| Compound | Space group | Theory | Result | experimental value |
|---|---|---|---|---|
| cubic Ba<sub>2</sub>CePtO<sub>6</sub> | Fm-3m | GGA-PBE | density 7.65 g/cm³; energy above competing phases -57 meV/atom; cohesive energy 5.63 eV/atom | - |
| NbTa2VC4 | P4/mmm | r²SCAN | density 10.73 g/cm³; mean distance to the nearest neighbour 2.204 Å; lattice constant a 4.407 Å; lattice constant c 4.411 Å; mean distance from the Nb site to its 6 nearest neighbours 2.204 Å | - |
| trigonal TiTaC | P3m1 | r²SCAN | density 9.940 g/cm³; mean distance to the nearest neighbour 2.152 Å; lattice constant a 3.075 Å; lattice constant c 4.912 Å; mean distance from the Ta site to its 3 nearest neighbours 2.176 Å | - |
| BaMg2Sb2 | P-3m1 | r²SCAN+rVV10 | density 4.44 g/cm³; energy above competing phases -112 meV/atom; cohesive energy 3.25 eV/atom | density = 4.47 g/cm³ (Al2CaSi2 type, X-ray density) |
| cubic Lu<sub>2</sub>AuIn | Fm-3m | r²SCAN | density 11.84 g/cm³; cohesive energy 4.29 eV/atom; states at Fermi level 0.40 per eV per atom | - |
| SrFeO3 | C2/m | r²SCAN | density 5.25 g/cm³; energy above competing phases 80 meV/atom; cohesive energy 5.20 eV/atom | SrFeO3 (perovskite, Pm-3m): density = 5.488 g/cm³ (from unit-cell volume) |
| tetragonal MoCr<sub>4</sub>GaSi<sub>2</sub> | I4/mcm | r²SCAN | density 6.44 g/cm³; energy above competing phases 99 meV/atom; cohesive energy 4.09 eV/atom; states at Fermi level 0.59 per eV per atom | - |
| tetragonal Li<sub>2</sub>HgCl<sub>4</sub> | I-4 | r²SCAN+rVV10 | density 3.55 g/cm³; energy above competing phases 55 meV/atom; cohesive energy 2.84 eV/atom | - |
| tetragonal Ti<sub>2</sub>TaMo<sub>2</sub>S<sub>2</sub> | I4/mmm | r²SCAN | density 7.59 g/cm³; energy above competing phases 132 meV/atom; cohesive energy 5.82 eV/atom; states at Fermi level 0.65 per eV per atom | - |
| tetragonal Zn<sub>4</sub>AlSbTe<sub>4</sub> | I-4 | r²SCAN | density 5.29 g/cm³; energy above competing phases 41 meV/atom; cohesive energy 2.58 eV/atom | - |
| orthorhombic Cr<sub>2</sub>RuO<sub>6</sub> | Cmmm | GGA-PBE | density 5.56 g/cm³; energy above competing phases 20 meV/atom; cohesive energy 5.34 eV/atom; states at Fermi level 0.40 per eV per atom | - |
| rhombohedral CsGeCl<sub>3</sub> | - | r²SCAN+rVV10 | density 3.37 g/cm³; energy above competing phases -29 meV/atom; cohesive energy 3.35 eV/atom | CsGeCl3 (hexagonal): density = 3.15 g/cm³ (298 K) |
| Pb(OH)Cl | C2/m | vdW-DF-cx | density 6.24 g/cm³; energy above competing phases -20 meV/atom | density = 6.05 g/cm³ (paralaurionite, single crystal, 288 K, specific gravity) |
| rhombohedral SrHgO<sub>2</sub> | R-3m | r²SCAN | density 6.58 g/cm³; energy above competing phases -161 meV/atom; cohesive energy 3.84 eV/atom | - |
| hexagonal Gd | P6/mmm | GGA-PBE | density 7.91 g/cm³; energy above competing phases 48 meV/atom; cohesive energy 3.64 eV/atom; states at Fermi level 1.84 per eV per atom | Gd (P63/mmc): cohesive energy = 4.12 eV per atom (heat of atomization); Gd (hexagonal, P63/mmc): density = 7.886 g/cm³ |
| monoclinic BaMnSi<sub>2</sub>O<sub>6</sub> | C2/c | r²SCAN+U | density 4.46 g/cm³; energy above competing phases 25 meV/atom | - |
| tetragonal Na<sub>2</sub>Ac<sub>2</sub>V<sub>3</sub>O<sub>10</sub> | I4/mmm | r²SCAN+U | density 6.43 g/cm³; energy above competing phases 18 meV/atom | - |
| monoclinic CsAuAs<sub>2</sub> | C2/m | r²SCAN+rVV10 | density 6.46 g/cm³; cohesive energy 3.08 eV/atom | - |
| trigonal Na<sub>4</sub>BaO<sub>3</sub> | P-31m | r²SCAN | density 3.63 g/cm³; cohesive energy 3.51 eV/atom | - |
| Cu2(OH)3Cl | P21/m | r²SCAN+rVV10 | density 3.69 g/cm³; energy above competing phases 6 meV/atom; cohesive energy 3.74 eV/atom | density = 3.598 g/cm³ (botallackite, from X-ray cell) |
| orthorhombic TlMgVO<sub>4</sub> | Pnma | r²SCAN+rVV10 | density 5.92 g/cm³; energy above competing phases 121 meV/atom; cohesive energy 5.24 eV/atom | - |
| NaPt2H6 | P4/mmm | r²SCAN | density 8.17 g/cm³; energy above competing phases 21 meV/atom; cohesive energy 3.14 eV/atom; states at Fermi level 0.12 per eV per atom | - |
| SrMnO2 | P21/c | r²SCAN+U | density 4.66 g/cm³ | - |
| hexagonal ZnBN | P-6m2 | r²SCAN+rVV10 | density 4.22 g/cm³; energy above competing phases 110 meV/atom; cohesive energy 5.09 eV/atom; states at Fermi level 0.11 per eV per atom | - |
| orthorhombic Rb<sub>2</sub>HgTe<sub>2</sub> | Ibam | r²SCAN+rVV10 | density 5.08 g/cm³; energy above competing phases -36 meV/atom; cohesive energy 2.39 eV/atom | - |
| rhombohedral YbLu<sub>2</sub>Te<sub>4</sub> | R-3m | r²SCAN+rVV10 | density 7.64 g/cm³; energy above competing phases 53 meV/atom; cohesive energy 4.64 eV/atom | - |
| rhombohedral CaGeF<sub>6</sub> | R-3 | r²SCAN | density 3.28 g/cm³; cohesive energy 4.71 eV/atom | - |
| Gd2BeO4 | P21/c | r²SCAN | density 8.00 g/cm³; energy above competing phases 45 meV/atom; cohesive energy 6.78 eV/atom | - |
| SrAg2 | Imma | r²SCAN | density 6.58 g/cm³; energy above competing phases -56 meV/atom; states at Fermi level 0.34 per eV per atom | - |
| orthorhombic TiB<sub>4</sub> | Cmcm | GGA-PBE | density 3.84 g/cm³; energy above competing phases 123 meV/atom; cohesive energy 6.57 eV/atom; states at Fermi level 0.07 per eV per atom | - |
| NiIr2Zn5 | Pbam | r²SCAN+rVV10 | density 12.33 g/cm³; energy above competing phases 19 meV/atom; cohesive energy 3.82 eV/atom; states at Fermi level 0.29 per eV per atom | - |
| tetragonal CePdGa<sub>6</sub> | P4/mmm | GGA-PBE | density 7.24 g/cm³; energy above competing phases -7 meV/atom; cohesive energy 3.46 eV/atom; states at Fermi level 0.68 per eV per atom | - |